First-principles data

crystal & space group & system & functional & remark & result \\
\hline
P2 S6 Sr2 & #14 & chlorine substituting for sulfur, Wyckoff 4e, fractional coordinates (0.36, 0.5, 0.26), defect formation energy minimized over allowed chemical potentials & r²SCAN with HSE06 band edges & further charges may be stable & formation energy in the +1 charge state with the Fermi level at the valence band maximum -0.54 eV; formation energy in the 0 charge state with the Fermi level at the valence band maximum 1.55 eV; formation energy in the -1 charge state with the Fermi level at the valence band maximum 3.69 eV \\
Al5 Ru6 Si1 & #65 & - & r2SCAN & - & free-carrier plasma energy without interband screening 6.80 eV; minimum principal-axis bare plasma energy ħω_p,min 6.22 eV; energy of the lowest-lying plasmon 2.05 eV; width of the transparent window on the high-energy side of the plasmon 0.00 eV; plasmonic figure of merit −ε′/ε″ at 633 nm 0.64; solar absorptance α_s (opaque) 34 % \\
RuPdAs6 & C2/m & - & r2SCAN & - & nearest-neighbour bond length d(Ru–As) 2.43 Å; As–As nearest-neighbor distance 2.48 Å; nearest-neighbour bond length d(Pd–As) 2.49 Å \\
Ca2 Cl1 O4 V1 & #57 & oxygen on the chlorine site, optimal growth conditions for forming the defect & r²SCAN with HSE06 band edges & - & formation energy in the +2 charge state with the Fermi level at the valence band maximum 0.12 eV; formation energy in the +1 charge state with the Fermi level at the valence band maximum 0.24 eV; formation energy in the 0 charge state with the Fermi level at the valence band maximum 1.66 eV; formation energy in the -1 charge state with the Fermi level at the valence band maximum 4.24 eV \\
Cr1 F8 Na2 Sc1 & #65 & - & r²SCAN+U & - & hull distance 41 meV/atom; mass density 3.12 g/cm³ \\
B2 Ba1 Ir1 Ru1 & #119 & - & r2SCAN & - & G 45 GPa; Young's modulus (Y) 117 GPa \\
Bi1 Ge2 Se3 Y6 & #12 & - & r²SCAN+rVV10 & - & colour parameter L* 65; CIELAB a* (+ red, − green) 2; CIELAB b* (+ yellow, − blue) 0.00; C* value in CIELAB color space 2 \\
HgGa4Sb4Te & R3m & - & r²SCAN + SOC & The undoped crystal's own electrons and holes change the coefficient by 10 μV/K or more up to 10¹⁸ per cm³ at 300 K, up to 10¹⁹ at 600 K and up to 10¹⁹ at 900 K, and the second set's often at heavier doping and lower temperature too. Those values, of which some even have their sign reversed, hang on the gap, and on giving electrons and holes the same relaxation time. r2SCAN can close a real gap. HSE06 gives these bands a gap of 0.34 eV & a-axis Seebeck coefficient α_a (undoped, T = 600 K) -103 μV K⁻¹; a-axis Seebeck coefficient α_a (undoped, T = 900 K) -151 μV K⁻¹; S_c (undoped, 900 K) -207 μV K⁻¹ \\